NbMo3Mn8 (P3m1)
functional: r2SCAN
states at the Fermi level per eV per atom of its element (Nb 4d): 0.52
states at the Fermi level per eV per atom of its element (Mo 4d): 0.64
states at the Fermi level per eV per atom of its element (Mn 3d): 0.43

ZrTi6Mo2 (P-3m1)
functional: r2SCAN
states at the Fermi level per eV per atom of its element (Zr 4d): 0.60
states at the Fermi level per eV per atom of its element (Ti 3d): 1.14
states at the Fermi level per eV per atom of its element (Mo 4d): 0.65